First-principles data

TiVSn2S8 in #12; MACE-MPA-0 (machine-learned potential); unit cell volume (Z = 2) 524.6 Å³; volume per atom 21.86 Å³
Cs2CuMnI3Cl3 in #42; r2SCAN meta-GGA; cell volume V 1364 Å³; number of atoms in the cell 40; volume per atom 34.11 Å³
In2Al4NSb5 in #156; DFT (PBEsol); unit cell volume 331.4 Å³; number of formula units Z 1
Ga3PAs2 in Imm2; DFT (PBEsol); volume of the conventional unit cell 261.1 Å³; number of atoms in the cell 12; volume per atom 21.76 Å³
Ti8Co3Cu5 in P4mm; HSE06 hybrid DFT (remark: doubtful); unit cell volume (Z = 1) 229.3 Å³; volume per atom 14.33 Å³
ordered In0.2Al0.8N in #119; HSE06 hybrid DFT; cell volume V 225.7 Å³; number of atoms in the cell 20; volume per atom 11.29 Å³
CuPt3Al12 in #229; PET-OMat-S (machine-learned potential); cell volume V 482.5 Å³; number of formula units Z 2
SrHfC3N6 in #146; DFT (PBEsol); volume of the conventional unit cell (hexagonal axes, Z = 3) 525.8 Å³
TaGeAs in #129; DFT-LDA; cell volume 97.50 Å³; number of atoms in the cell 6
Mg3NiZnSn3 in #8; r2SCAN meta-GGA; volume of the unit cell 350.6 Å³; number of atoms in the cell 16
CuHV2O6 in #146; DFT (PBEsol); unit cell volume (hexagonal axes) 271.5 Å³; number of formula units Z 3; volume per atom 9.049 Å³
ScMn3S4 in #166; r2SCAN meta-GGA; cell volume (hexagonal axes) 418.3 Å³; number of atoms in the cell 24
VNiB2 in Pnma; r2SCAN meta-GGA; volume of the conventional unit cell (16 atoms) 137.0 Å³
BaCaBe4N4 in #66; r2SCAN+rVV10; unit cell volume 476.8 Å³; number of formula units Z 4
Hf3NbN3 in #160; r2SCAN meta-GGA; cell volume (hexagonal axes) 272.9 Å³; number of formula units Z 3
pyrolusite (manganese dioxide); MACE-MPA-0 (machine-learned potential); unit cell volume (6 atoms) 58.70 Å³
ordered Mg0.5Cd0.5S in #115; DFT (PBEsol); volume of the unit cell (4 atoms) 94.45 Å³
Al in Fm-3m; DFT (PBEsol); cell volume (4 atoms) 64.99 Å³
ordered Sn0.375Si0.5Ge0.125 in #146; DFT (PBE); unit cell volume (hexagonal axes, 24 atoms) 563.6 Å³; volume per atom 23.48 Å³
rutile titanium dioxide in #136; r2SCAN+rVV10; unit cell volume (6 atoms) 62.04 Å³; volume per atom 10.34 Å³
Rb2CaSe2O8 in #166; HSE06 hybrid DFT; cell volume V (hexagonal axes) 622.9 Å³; number of atoms in the cell 39; volume per atom 15.97 Å³
delafossite CuInO2 in R-3m; vdW-DF2; conventional cell volume (hexagonal axes, 12 atoms) 180.8 Å³
MgZn3S4 in #215; DFT-LDA; conventional cell volume 156.6 Å³; number of formula units Z 1; volume per atom 19.58 Å³
2H-zinc selenide; Stillinger-Weber (force field); unit-cell volume 91.09 Å³; number of formula units Z 2